{"compound": "BiCuO2", "space_group": "R-3m, No. 166", "method": "DFT-PBEsol", "unit cell volume (hexagonal axes, 12 atoms) [Å³]": 204.7}
{"compound": "NiSn2Te3", "space_group": "P4/mmm, No. 123", "method": "r2SCAN+rVV10", "unit cell volume [Å³]": 171.4, "number of formula units Z": 1}
{"compound": "GeSiO4", "space_group": "Cmmm", "method": "PET-OMAD-S+D3(BJ) (machine-learned potential)", "unit cell volume [Å³]": 102.1, "number of formula units Z": 2, "volume per atom [Å³]": 8.508}
{"compound": "Ta3Pt4C", "space_group": "Ama2, No. 40", "method": "DFT-r2SCAN", "unit cell volume [Å³]": 2392, "number of formula units Z": 20}